Formula	Symmetry	Method	Remark	Net magnetic moment [μB/formula unit]
Cr$_{7}$S$_{8}$	C2/m, #12	DFT (r2SCAN)	not the ground state	20.96
Rb2Sr(SeO4)2	R-3m	DFT (r2SCAN)	-	0.00
ReFeNi$_{2}$	C2/m, #12	DFT (r2SCAN)	the magnetic order is undecided	4.18
IrPd$_{2}$Al$_{2}$Pb	P4/nmm, #129	DFT (r2SCAN)	-	0.00
TlSnF3	Cc	rev-vdW-DF2	-	0.00
tetragonal Rb2MnH4	#139	PBEsol+SOC	not the ground state	4.25
Li$_{2}$Ce$_{3}$P$_{2}$O$_{4}$	I4/mmm, #139	DFT (r2SCAN)	-	0.00
FeVO$_{4}$-II	-	DFT (PBEsol)	other calculations of this phase find no net moment	4.80
Sc3Zn2AlN	Fd-3m	DFT (PBEsol)	-	0.00
Yb$_{2}$VO$_{4}$	P4$_{2}$/ncm, #138	hybrid DFT (HSE06)	-	1.00
Sc$_{2}$NiAs	Amm2, #38	r2SCAN+rVV10	-	0.00
NiPt$_{5}$Co$_{2}$	I4/mmm, #139	LDA (VWN)	another spin order may be lower	6.12
9R-BaRuO3	R-3m	DFT (r2SCAN)	-	0.67
GdNbN$_{2}$	P6$_{3}$/mmc, #194	DFT (PBE)	-	0.00
Sr$_{4}$VTaO$_{8}$	Cmmm, #65	PBE+U	-	0.00
MnMoS4	P2/m	hybrid DFT (HSE06)	another spin order may be lower	4.87
FeCo5	P4/mmm	hybrid DFT (HSE06)	-	12.34
Be$_{2}$SeS	P6$_{3}$mc, #186	hybrid DFT (HSE06)	-	0.00
cubic NaCs2SbCl6	-	r2SCAN+rVV10	-	0.00
YNi$_{48}$Rh$_{15}$	P$\bar{6}$m2, #187	DFT (r2SCAN)	-	51.70
Sc$_{2}$BC$_{2}$	I4/mmm, #139	DFT (PBEsol)	-	0.00
Sr3CrO5	P4/mmm	r2SCAN+U	-	0.00
TaVH$_{4}$	R$\bar{3}$m, #166	DFT (r2SCAN)	-	0.00
VTe$_{2}$	P$\bar{3}$m1, #164	r2SCAN+SOC	other calculations of this phase find no net moment	1.34